Q: What does DFT-r2SCAN give for a neutral vanadium antisite on the titanium site in chromium titanium vanadium selenide (CrTiVSe4) [P1] (supercell size: 35 atoms, reference: pure elements)?
A: The formation energy E_f is 0.68 eV.

Q: What does DFT-r2SCAN give for neutral Ag_i in intermetallic CaPd2Ag4 [I4/mmm] (supercell size: 28 atoms, reference: pure elements)?
A: The formation energy E_f is 2.67 eV.

Q: What does DFT-r2SCAN give for neutral V_Ti in Ti4CN3 [P2/c] (Wyckoff site 4g, x = 0.25, y = 0.37, z = 0.49, titanium-rich environment)?
A: The formation energy E_f is 4.11 eV.

Task: estimate the PET-MAD-S 1.6 (machine-learned potential) result for neutral Ge_Sn in Sn2SiGe3 [I-4m2] (supercell size: 30 atoms, reference: pure elements).
Answer: formation energy E_f -0.04 eV

Q: What does BLYP+D3(BJ) give for neutral V_Zn in magnesium cadmium zinc selenide (MgCd2ZnSe4) [Pm] (supercell size: 32 atoms, reference: pure elements) (remark: doubtful: it includes the strain energy of another functional's geometry)?
A: The formation energy E_f is 3.64 eV.

Q: What does SevenNet-0 (machine-learned potential) give for a neutral Nb vacancy in TaNb3C4 [Pm-3m] (32-atom cell, from the pure elements)?
A: The formation energy E_f is 3.53 eV.

Task: estimate the SevenNet-l3i5 (machine-learned potential) result for neutral V_O (site 1 of 2) in rubidium palladium platinum oxide (Rb2PdPtO4) [Pm] (supercell size: 32 atoms, reference: pure elements).
Answer: formation energy E_f 2.43 eV

Task: estimate the DFT-r2SCAN result for neutral V_F in YOF (yttrium oxyfluoride) [P21/c] (F-rich).
Answer: formation energy E_f 6.86 eV

Q: What does DFT-HSE06 give for neutral V_Sb (site 3 of 3) in strontium calcium palladium antimonide (Sr2CaPd3Sb4) [P-4m2] (supercell size: 30 atoms, reference: pure elements) (remark: doubtful: it includes the strain energy of another functional's geometry)?
A: The formation energy E_f is 1.57 eV.

Q: What does DFT-r2SCAN give for neutral V_O in X1-gadolinium oxyorthosilicate (lattice site 4e, (x, y, z) = (0.4, 0.73, 0.55), at the O-rich chemical potential)?
A: The formation energy E_f is 5.68 eV.

Task: estimate the DFT (LDA) result for neutral Cl_I (site 1 of 2) in ordered TiCl1.5I1.5 [Amm2] (supercell size: 32 atoms, reference: pure elements) (remark: doubtful: it includes the strain energy of another functional's geometry).
Answer: formation energy E_f -0.79 eV

Q: What does r2SCAN+rVV10 give for neutral V_Ge in Bi2Ge2Te5 [R3m] (Wyckoff position 3a at (0, 0, 0.59), Ge-rich limit)?
A: The formation energy E_f is -0.17 eV.